Computed values

TiSnPtSe₆ [P312], 2D slab, 2-layer slab; r²SCAN+rVV10; hole mass (harmonic mean over directions): 0.295 m_e
In2GaN2As [P3m1]; RPA@r²SCAN; formation energy: -0.09 eV per atom
hcp yttrium; vdW-DF2; net magnetic moment: 0.00 μB per atom
MgCdBr₄ [C2/m]; r²SCAN+rVV10 shifted to the HSE06 gap; onset of direct absorption at 1 per μm: 4.58 eV; calculated onset above band gap: 0.23 eV; onset of direct absorption at 10 per μm: 5.23 eV; direct absorption at 589 nm: 0.00 per μm; efficiency of an ideal solar cell 0.5 μm thick by direct absorption: 0.0 %
Sr₄Hf₃TiO₁₂ [P1̄]; r²SCAN + spin-orbit coupling; valence spin splitting: 0.00 meV; valence spin splitting coefficient α: 0.00 eV Å; conduction spin splitting: 0.00 meV; conduction spin splitting coefficient α: 0.00 eV Å
MgNi₁₂Al₃ [P4/mmm]; r2SCAN; shear modulus: 94 GPa; Young's modulus: 241 GPa
Ba₃Sr₃As₂P₄ [P6̄2m]; r²SCAN+rVV10; nearest neighbours (P–P): 2.28 Å; nearest neighbours (As–As): 2.51 Å; nearest neighbours (Sr–P): 3.07 Å; nearest neighbours (Ba–As): 3.30 Å
C₁₅H₁₂O₇ [P1̄]; r²SCAN+rVV10; electron mass (at 6° from a): 1.6 m_e; electron mass (at 17° from b): 4.1 m_e
cubic caesium cadmium chloride [Pm3̄m]; r²SCAN+rVV10; mean phonon frequency (Cs): 53 cm-1; mean phonon frequency (Cd): 108 cm-1; mean phonon frequency (Cl): 136 cm-1
Bi₉Sb [Cm]; r²SCAN+rVV10; shear modulus: 16.6 GPa; Young's modulus: 42.9 GPa; Poisson ratio: 0.29; density: 9.47 g/cm³; hydrostatic bulk modulus: 31.7 GPa; universal anisotropy index: 2.3
betaII-lithium manganese orthosilicate, at 300 kelvin; r²SCAN+U; frequency below which heat is carried (50%): 70 cm-1; frequency below which heat is carried (90%): 182 cm-1
TbCoSi₃ [I4mm]; r²SCAN + spin-orbit coupling (remark: The undoped crystal's own electrons and holes change the coefficient by 10 μV/K or more up to 10²¹ per cm³ at 300 K, up to 10²¹ at 600 K and up to 10²¹ at 900 K, and the second set's often at heavier doping and lower temperature too. Those values, of which some even have their sign reversed, hang on the overlap, and on giving electrons and holes the same relaxation time); undoped Seebeck coefficient (a, 300 K): 0 μV/K; undoped Seebeck coefficient (a, 600 K): -4 μV/K; undoped Seebeck coefficient (a, 900 K): -7 μV/K; undoped Seebeck coefficient (c, 300 K): 6 μV/K; undoped Seebeck coefficient (c, 600 K): 13 μV/K; undoped Seebeck coefficient (c, 900 K): 18 μV/K
Na[B(OH)₃][B₃O₃F₂(OH)₂] [P1̄]; r²SCAN shifted to the HSE06 gap; refractive index at 589 nm (nearly perpendicular to the bc plane): 1.38; refractive index at 589 nm (at 3° from c): 1.48; refractive index at 589 nm (nearly perpendicular to the ac plane): 1.49
La5Ta2O12 [C2/m]; r2SCAN; elastic constant (C44): 44.9 GPa; elastic constant (C55): 57.3 GPa; elastic constant (C66): 53.7 GPa; elastic constant (C15): 5.0 GPa; elastic constant (C25): 0.3 GPa; elastic constant (C35): 4.3 GPa
MnIn₂S₂Se₂ [C2], 120-degree spiral spin configuration; PBEsol; largest spin moment on one atom: 4.136 μB; energy relative to the parallel start: -14.33 meV per Mn atom
Hf₃ZrSe₆Te₂ [Cm], 2D slab, 2-layer slab; r²SCAN+D3(BJ); calculated smallest direct gap: 0.249 eV